We ran DFT (r2SCAN) on rhombohedral Bi2Ti3(PO4)6 [R3] and found that its atomic volume is 13 Å^3/atom.

We ran SevenNet-l3i5 (machine-learned potential) on trigonal CsNaCd2Sb2 [P-3m1] and found that its lowest Γ-point phonon frequency excluding acoustic modes (imaginary reported as negative) is 36.18 cm^-1.

We ran r2SCAN+D4 on WBTe3 [P-3m1] and found that its compression modulus is 37 GPa.

We ran r2SCAN+rVV10 on RbGaS2 [C2/c] (at 300 K) and found that its cubic anharmonic force as a percentage of the harmonic force at classical thermal displacements is 19, its four-phonon percentage of the total scattering rate of heat-carrying phonons is 13 and its coherences' conductivity κ_C as a percentage of total lattice thermal conductivity is 18.

We ran DFT (r2SCAN) on Ca(OH)2-II and found that its specific heat c_v at 298 K is 1.04 J/g·K.

We ran DFT (r2SCAN) on tetragonal VCo6Ga [P4/mmm] and found that its DOS(E_F) is 0.82 per eV per atom.

When monoclinic Zr2Mn4Al3C3 [C2/c] is calculated with DFT (r2SCAN), the elastic constant C46 is -0.2 GPa.

When Ac4Re6O19 [I23] is calculated with DFT (r2SCAN), the absolute local spin moment on Re including SOC is 0.40 μB.

When thortveitite (Sc2Si2O7) [C2/m] is calculated with DFT (r2SCAN), the m*_DOS (electrons) is 2.1 mₑ, the N_c at room temperature is 7.6e+19 cm^-3, the splitting between the lowest and second-lowest conduction bands is 0.56 eV, the m_h is 3.9 mₑ, the m*_DOS,h is 6.0 mₑ and the effective density of states in the valence band at room temperature is 3.7e+20 cm^-3.

When monoclinic Ag3SeF [P2_1/c] is calculated with DFT (r2SCAN), the mean atoms-in-molecules (AIM) basin volume for Ag is 17.8 Å³, the mean atoms-in-molecules (AIM) basin volume for Se is 23.6 Å³ and the mean atoms-in-molecules (AIM) basin volume for F is 12.4 Å³.

We ran r2SCAN+rVV10 on monoclinic AgInTeSe(11-1) [Cc] (terminated by Ag over Se, from the bulk band edges) and found that its conduction band minimum below the vacuum level is 5.0 eV.

When monoclinic MnRhZn [Cm] is calculated with DFT (r2SCAN), the atomic volume is 14 Å^3/atom.

When a random alloy of SrPt1.5Cu0.5Sb2 [P4/nmm] is calculated with DFT (r2SCAN) (remark: The cell didn't keep the structure that is given, since the atoms of one kind of site moved 0.30 Å together, so its values are those of a distorted form), the alloy formation energy relative to the end members is -0.2 meV per atom, the enthalpic interaction parameter is -0.003 eV per shared site, the D_calc is 9.40 g/cm3 and the volume in excess of the Vegard's law prediction is 0.2 %.

When La3Pd2In3 [C2/m] is calculated with DFT (r2SCAN), the 5d orbital population per La atom (occupied states) is 2.1, the centroid of the occupied La 5d PDOS (E_F = 0) is -2.08 eV, the 4f orbital population per La atom (occupied states) is 0.2, the centroid of the occupied La 4f PDOS (E_F = 0) is -1.67 eV, the 4d orbital population per Pd atom (occupied states) is 9.2 and the centroid of the occupied Pd 4d PDOS (E_F = 0) is -3.49 eV.

When SrI2-type EuI2(010) (14.8 Å film) is calculated with DFT (PBEsol), the surface energy γ is 0.2 J/m^2.

We ran GW (G₀W₀@PBE) on orthorhombic N3Cl [Cmc2_1] (at 8 GPa) and found that its calculated E_g (direct) is 4.471 eV.

We ran r2SCAN+rVV10 on Ta(110) (Im-3m) grown on Pt2B(10-10) (P6_3/mmc) and found that its work of separation (WoS) is 4.87 J/m^2, its shortest interatomic distance across the interface is 2.30 Å and its V_CPD is -0.500 eV.

When monoclinic Co3NiP4 [Pm] is calculated with DFT (r2SCAN), the electric field gradient V_zz at Ni is -2.07 ×10²¹ V/m², the quadrupole asymmetry parameter for nickel is 0.29, the absolute value of the nuclear quadrupole coupling constant of nickel is 8.12 MHz and the highest ν_NQR(Ni) is 4.12 MHz.

When tetragonal Co2HfSi2 [I4/mmm] (+3.6% shear strain between [100] and [001]) is calculated with hybrid DFT (HSE06), the lowest Γ-point phonon frequency excluding acoustic modes (imaginary reported as negative) is 131.9 cm^-1.

We ran r2SCAN shifted to the HSE06 gap on orthorhombic MgAlON [Pca2_1] and found that its n(0) is 1.83, its high-frequency dielectric constant is 3.34, its n(589 nm) is 1.86, its long-wavelength birefringence is 0.031, its birefringence value (Δn) at λ = 589 nm is 0.035 and its Abbe number is 39.

When tetragonal TaMnPd6 [P4/mmm] is calculated with DFT (r2SCAN) (remark: metallic, and in good metals electrons carry most of the heat), the Pugh ratio (K/G) is 2.19, the longitudinal speed of sound is 5.00 km/s, the speed of sound (transverse waves) is 2.66 km/s, the average elastic wave velocity v_m is 2.98 km/s, the T_Debye is 359 K and the minimum lattice contribution to the thermal conductivity is 0.94 W m⁻¹ K⁻¹.

When Mn2WO5 [C2/c] is calculated with r2SCAN+U, the m*_DOS (electrons) is 1.8 mₑ, the N_c at room temperature is 6.1e+19 cm^-3, the splitting between the lowest CB and the next like-spin CB is 0.13 eV, the m_h is 2.8 mₑ, the m*_DOS,h is 2.5 mₑ and the effective density of states in the valence band at room temperature is 1e+20 cm^-3.

We ran r2SCAN+rVV10 on cubic Fr2YAgI6 [Fm-3m] and found that its splitting of the top two valence bands is 0.00 eV.

When a thin (101)-oriented layer of Pt4AgCu5 (about 8 Å thick ({501} on the underlying tetragonal axes), with Ni for the outermost Cu) is calculated with DFT (r2SCAN) (remark: doubtful), the electron work function is 4.8 eV.